First-principles data

RbGd3O4F2 in P-3, #147 | r2SCAN+rVV10 (remark: the magnetic order is undecided) | net magnetic moment 7.0 μB per formula unit